Al2Co (space group P-3m1) by GGA-PBE → volume of the conventional unit cell (3 atoms) 41.02 Å³
MoSnO2 (space group P3m1) by rev-vdW-DF2 → volume of the conventional unit cell (4 atoms) 54.20 Å³
dinickel germanide (space group P4/nmm) by r²SCAN → volume of the conventional unit cell (Z = 2) 72.60 Å³, volume per atom 12.10 Å³
Al2As6GaIn3 (space group Pmm2) by PET-OMAD-S (machine-learned potential) → volume of the conventional unit cell 305.0 Å³, number of formula units Z 1
AlNb (space group Cmmm) by r²SCAN → volume of the conventional unit cell (Z = 2) 66.72 Å³
fcc copper by GGA-PBEsol → volume of the conventional unit cell (4 atoms) 44.92 Å³, volume per atom 11.23 Å³
Ag6CdGe (space group P4/mmm) by GGA-PBEsol → volume of the conventional unit cell 136.2 Å³, number of formula units Z 1
hcp lutetium by GGA-PBE → volume of the conventional unit cell 58.81 Å³, number of atoms in the cell 2, volume per atom 29.41 Å³
CS4Sc8 (space group R-3m) by r²SCAN → volume of the conventional unit cell (hexagonal axes, Z = 3) 742.2 Å³, volume per atom 19.03 Å³
Cs2HAsO4·2H2O (space group P2_1/c) by r²SCAN → volume of the conventional unit cell 805.8 Å³, number of formula units Z 4
BaO6RhTe (space group P312) by optPBE-vdW → volume of the conventional unit cell 141.7 Å³, number of formula units Z 1
Ge4HfPd6 (space group P-6m2) by PET-OMat-S (machine-learned potential) → volume of the conventional unit cell (Z = 1) 179.2 Å³